1. La3YO6 (space group Ia-3): DFT (r2SCAN) highest mode slope 5.9 cm-1/GPa, highest mode Gruneisen parameter 1.37, least Gruneisen parameter of modes from 50 cm-1 -0.7, bulk modulus 123 GPa
2. CrScSr3O6 (space group R-3c): r2SCAN+U highest mode slope 4.5 cm-1/GPa, highest mode Gruneisen parameter 0.88, least Gruneisen parameter of modes from 50 cm-1 0.47, bulk modulus 122 GPa
3. ScZn12 (space group I4/mmm): DFT (r2SCAN) highest mode slope 5.4 cm-1/GPa, highest mode Gruneisen parameter 1.90, least Gruneisen parameter of modes from 50 cm-1 1.7, bulk modulus 97 GPa
4. ZnBi2O4 (space group C2/m): r2SCAN+rVV10 highest mode slope -1.3 cm-1/GPa, highest mode Gruneisen parameter -0.11, least Gruneisen parameter of modes from 50 cm-1 -0.5, bulk modulus 51 GPa
5. Ru2B3 (space group P63/mmc): DFT (r2SCAN) highest mode slope 3.2 cm-1/GPa, highest mode Gruneisen parameter 1.38, least Gruneisen parameter of modes from 50 cm-1 1.1, bulk modulus 309 GPa
6. SnPt2LaSi (space group P4/nmm): DFT (r2SCAN) highest mode slope 6.5 cm-1/GPa, highest mode Gruneisen parameter 2.31, least Gruneisen parameter of modes from 50 cm-1 1.8, bulk modulus 131 GPa
7. gallosilicate bromide sodalite (Ga3Na4Si3O12Br): DFT (r2SCAN) highest mode slope 5.4 cm-1/GPa, highest mode Gruneisen parameter 0.31, least Gruneisen parameter of modes from 50 cm-1 -1.4, bulk modulus 61 GPa
8. β′-RuTa: DFT (r2SCAN) highest mode slope 1.6 cm-1/GPa, highest mode Gruneisen parameter 2.90, least Gruneisen parameter of modes from 50 cm-1 2.9, bulk modulus 270 GPa
9. ordered CuIn0.5Ga0.5O2 (space group P-3m1): DFT (r2SCAN) highest mode slope 6.2 cm-1/GPa, highest mode Gruneisen parameter 1.19, least Gruneisen parameter of modes from 50 cm-1 -0.2, bulk modulus 143 GPa
10. ZrIn3 (space group I4/mmm): DFT (r2SCAN) highest mode slope 3.8 cm-1/GPa, highest mode Gruneisen parameter 1.77, least Gruneisen parameter of modes from 50 cm-1 1.77, bulk modulus 85 GPa
11. Nb3Cr3C (space group Fd-3m): DFT (r2SCAN) highest mode slope 3.9 cm-1/GPa, highest mode Gruneisen parameter 1.43, least Gruneisen parameter of modes from 50 cm-1 0.94, bulk modulus 250 GPa
12. Al4Co3Fe (space group P4/mmm): DFT (r2SCAN) highest mode slope 3.9 cm-1/GPa, highest mode Gruneisen parameter 1.56, least Gruneisen parameter of modes from 50 cm-1 1.42, bulk modulus 161 GPa
13. ordered In0.25Ga0.75As (space group P-43m): r2SCAN+rVV10 highest mode slope 4.9 cm-1/GPa, highest mode Gruneisen parameter 1.35, least Gruneisen parameter of modes from 50 cm-1 -1.5, bulk modulus 70 GPa